DFT results

Compound	Space group	Functional	Result
InPd3Ti	C2/m	r2SCAN	cell volume V (Z = 4) 320.6 Å³
ScC	Pnma	r2SCAN	unit cell volume 198.9 Å³; number of formula units Z 8
In5La4Ba	P4/mmm	r2SCAN	unit-cell volume (Z = 1) 324.0 Å³; volume per atom 32.40 Å³
ZnSr2Mg	Fm-3m	MACE-MPA-0 (machine-learned potential)	unit cell volume 533.2 Å³; number of formula units Z 4; volume per atom 33.32 Å³
Ga4InSb5	R3m	r2SCAN	unit cell volume (hexagonal axes) 903.4 Å³; number of formula units Z 3
Tl2VSCl5	I4mm	PET-OMat-S (machine-learned potential)	unit cell volume 495.6 Å³; number of formula units Z 2
B2 NiAl	Pm-3m	PBE	volume of the conventional unit cell (2 atoms) 24.22 Å³
CdSbO2Cl	C2/m	r²SCAN+D3(BJ)-ATM	unit-cell volume 346.4 Å³; number of formula units Z 4
ordered In0.25Al0.75P	Pmm2	vdW-DF3-opt2	volume of the conventional unit cell (8 atoms) 174.5 Å³; volume per atom 21.81 Å³
In3Zn3Ir4	P2/m	PBEsol	unit cell volume 174.0 Å³; number of formula units Z 1; volume per atom 17.40 Å³
RuRh2Pd	R-3m	r²SCAN+SOC	volume of the conventional unit cell (hexagonal axes) 167.5 Å³; number of formula units Z 3; volume per atom 13.96 Å³
MgNiCuZn	F-43m	LDA	unit cell volume 198.5 Å³; number of atoms in the cell 16; volume per atom 12.41 Å³
ordered Ge0.5Si0.5O2	Cmmm	SevenNet-0 (machine-learned potential)	cell volume 106.4 Å³; number of atoms in the cell 12; volume per atom 8.865 Å³
CoO(OH)·H2O	P1	r²SCAN+rVV10	cell volume V 48.16 Å³; number of atoms in the cell 7
AgPdBr6	C2/m	rev-vdW-DF2	volume of the conventional unit cell (16 atoms) 451.3 Å³
MnS	R-3m	CHGNet 0.3.0 (machine-learned potential)	unit cell volume (hexagonal axes, 6 atoms) 102.3 Å³
rock-salt VC	Fm-3m	PBEsol	unit cell volume (8 atoms) 70.19 Å³
ordered Al0.5Ga0.5Se	Cm	PET-OMat-S+D3(BJ) (machine-learned potential)	unit cell volume (24 atoms) 590.1 Å³
SnLaRbBr6	P312	PBEsol	cell volume V 366.3 Å³; number of formula units Z 1; volume per atom 40.70 Å³
AlGa2N3	P3m1	PBEsol	unit cell volume 132.8 Å³; number of atoms in the cell 12
Hf5P4	I4/m	BEEF-vdW	volume of the conventional unit cell 377.3 Å³; number of atoms in the cell 18
GaScYN3	P3m1	MACE-MPA-0 (machine-learned potential)	unit cell volume (12 atoms) 142.7 Å³
Au2Mn	I4/mmm	CHGNet 0.3.0 (machine-learned potential)	volume of the conventional unit cell (6 atoms) 102.6 Å³
U2Ta6O19	Cmcm	r²SCAN+U	unit cell volume 1386 Å³; number of atoms in the cell 108; volume per atom 12.83 Å³
MgPb2Sr3O8	Pm	r2SCAN	volume of the conventional unit cell (Z = 1) 209.2 Å³
calcite-type ScBO3	R-3c	PBEsol	unit cell volume (hexagonal axes, Z = 6) 299.2 Å³
Ni2PdRuSi4	Pm	PBEsol	unit cell volume 103.2 Å³; number of formula units Z 1; volume per atom 12.90 Å³
chalcopyrite Ga0.5Al0.5P	-	r2SCAN	volume of the unit cell (16 atoms) 326.6 Å³
hexagonal-diamond Ge	P63/mmc	PBEsol	cell volume V 91.76 Å³; number of atoms in the cell 4
Mn3As2	C2/m	r²SCAN+rVV10	unit cell volume 329.0 Å³; number of formula units Z 4; volume per atom 16.45 Å³
SiO2	P6222	r2SCAN	unit-cell volume 122.8 Å³; number of formula units Z 3
ZnCu2MgO4	Pmm2	rev-vdW-DF2	cell volume 88.37 Å³; number of formula units Z 1